ordered V2Se0.25S0.75 (I4mm, tetragonal) / optB88-vdW (remark: doubtful: it includes the strain energy of another functional's geometry) / enthalpy of mixing ΔH_mix from the P4/nmm end members V2S and V2Se: -0.454 meV per atom